Calculated properties

baddeleyite (ZrO2), oxygen-site fluorine neighboring oxygen-site fluorine by r2SCAN -> lowest total energy found for defects 3.97 Å apart minus that of the nearest pair in the +2 charge state -0.06 eV, lowest total energy found for defects 4.03 Å apart minus that of the nearest pair in the +2 charge state -0.07 eV, lowest total energy found for defects 4.81 Å apart minus that of the nearest pair in the +2 charge state -0.01 eV, lowest total energy found for defects 5.03 Å apart minus that of the nearest pair in the +2 charge state -0.03 eV
c-In2O3, oxygen monovacancy neighboring oxygen-site nitrogen by r2SCAN -> lowest total energy found for defects 4.33 Å apart minus that of the nearest pair in the +1 charge state 0.64 eV, lowest total energy found for defects 4.64 Å apart minus that of the nearest pair in the +1 charge state 0.76 eV
diamond cubic Si (Fd-3m), In on Si's site next to S on Si's site by r2SCAN -> lowest total energy found for defects 3.85 Å apart minus that of the nearest pair in the +1 charge state 1.09 eV, lowest total energy found for defects 4.52 Å apart minus that of the nearest pair in the +1 charge state 1.23 eV, lowest total energy found for defects 5.45 Å apart minus that of the nearest pair in the +1 charge state 1.30 eV
α-quartz SiO2 (P3_221, #154), silicon-site phosphorus neighboring oxygen-site nitrogen by r2SCAN -> lowest total energy found for defects 3.53 Å apart minus that of the nearest pair in the 0 charge state 1.39 eV, lowest total energy found for defects 3.62 Å apart minus that of the nearest pair in the 0 charge state 1.64 eV